Computed values

La-Zn compound La3Zn8 in Immm, #71 by PBE → theoretical density 6.42 g/cm^3, E_coh 2.29 eV per atom, density of states at the Fermi energy 1.09 per eV per atom